Simulation summary

1. DySCl (P21/c), calculated at 300 K: DFT-r2SCAN frequency at 50% cumulative lattice thermal conductivity 47 cm-1, frequency at 90% cumulative lattice thermal conductivity 209 cm-1